{"compound": "Zn9Pt2Nd", "space_group": "I41/amd, #141", "method": "DFT-r2SCAN", "unit-cell volume (Z = 4) [Å³]": 761.3}
{"compound": "Al2Co", "space_group": "P2/m, #10", "method": "MACE-MPA-0 (machine-learned potential)", "cell volume (6 atoms) [Å³]": 78.08, "volume per atom [Å³]": 13.01}
{"compound": "Ni2Pd2GeSi3", "space_group": "Pm, #6", "method": "PET-OMat-S (machine-learned potential)", "volume of the conventional unit cell [Å³]": 112.3, "number of atoms in the cell": 8}
{"compound": "In4Se3S2", "space_group": "C2/m, #12", "method": "r²SCANh", "volume of the unit cell (Z = 2) [Å³]": 443.7, "volume per atom [Å³]": 24.65}
{"compound": "AgNaTe", "space_group": "F-43m, #216", "method": "HSEsol", "unit-cell volume [Å³]": 315.8, "number of atoms in the cell": 12, "volume per atom [Å³]": 26.32}
{"compound": "TeO2", "space_group": "C2", "method": "BEEF-vdW", "remark": "doubtful: it relaxed to a cell whose proportions differ from the given one's by over 8%", "unit cell volume [Å³]": 207.9, "number of atoms in the cell": 12}
{"compound": "Co5WTi5Ta", "space_group": "Imm2, #44", "method": "MACE-MPA-0 (machine-learned potential)", "cell volume (24 atoms) [Å³]": 333.8}
{"compound": "Sn3CoRe2", "space_group": "Cmmm, #65", "method": "optPBE-vdW", "unit cell volume (12 atoms) [Å³]": 238.2}
{"compound": "CdMgGe", "space_group": "F-43m, #216", "method": "DFT-r2SCAN", "unit cell volume (Z = 4) [Å³]": 264.0}
{"compound": "Nb2W", "space_group": "P-3m1", "method": "HISS", "unit cell volume (3 atoms) [Å³]": 50.88, "volume per atom [Å³]": 16.96}
{"compound": "AlB2-type HfB2", "space_group": "P6/mmm", "method": "r²SCAN+rVV10", "unit-cell volume (Z = 1) [Å³]": 29.49}
{"compound": "Cd3S2Se", "space_group": "Cc, #9", "method": "DFT-HSE06", "volume of the unit cell (24 atoms) [Å³]": 639.9}
{"compound": "Mn6Si5", "space_group": "Ibam, #72", "method": "DFT-r2SCAN", "unit-cell volume [Å³]": 542.1, "number of atoms in the cell": 44}
{"compound": "InPd2Tb2", "space_group": "P4/mbm, #127", "method": "MACE-MPA-0 (machine-learned potential)", "unit cell volume (Z = 2) [Å³]": 226.5}
{"compound": "ErGeSe3", "space_group": "R-3, #148", "method": "HSE06+D3", "cell volume (hexagonal axes) [Å³]": 761.1, "number of formula units Z": 6, "volume per atom [Å³]": 25.37}
{"compound": "SnTlPt2", "space_group": "Pmmn, #59", "method": "DFT-r2SCAN", "unit cell volume [Å³]": 168.2, "number of atoms in the cell": 8}
{"compound": "TaTi2LuO8", "space_group": "I-4m2, #119", "method": "PET-OMat-S+D3(BJ) (machine-learned potential)", "cell volume V [Å³]": 293.3, "number of atoms in the cell": 24, "volume per atom [Å³]": 12.22}
{"compound": "Ag3NiCo3Ru", "space_group": "P1, #1", "method": "PET-OMat-S (machine-learned potential)", "volume of the unit cell [Å³]": 222.1, "number of atoms in the cell": 16}
{"compound": "Li3Ag5", "space_group": "P4/mmm, #123", "method": "DFT-r2SCAN", "volume of the conventional unit cell (8 atoms) [Å³]": 140.6}
{"compound": "NbTiCaNaO6", "space_group": "R3, #146", "method": "DFT-PBEsol", "unit cell volume (hexagonal axes, Z = 3) [Å³]": 346.8, "volume per atom [Å³]": 11.56}
{"compound": "AuNaK", "space_group": "Pnma, #62", "method": "DFT-r2SCAN", "conventional cell volume (Z = 4) [Å³]": 369.7}
{"compound": "chalcopyrite-type CuPN2", "method": "DFT-r2SCAN", "cell volume [Å³]": 153.3, "number of formula units Z": 4, "volume per atom [Å³]": 9.580}
{"compound": "Cs2NaAlCl6", "space_group": "Fm-3m", "method": "PET-OMAD-S (machine-learned potential)", "cell volume V [Å³]": 1064, "number of formula units Z": 4}
{"compound": "YAl2N3", "space_group": "P21/m", "method": "DFT-PBEsol", "cell volume (Z = 2) [Å³]": 127.3}